First-principles data

* SrNiSO₆ in P312, #149, under biaxial strain of +0.5% in the (0001) plane: HSE06+BSE lowest optically allowed excitonic transition energy 2.295 eV
* NiN₄H₆O₄ in C2/m, #12, pressurized to 6 GPa: HSE06+BSE lowest optically allowed excitonic transition energy 1.795 eV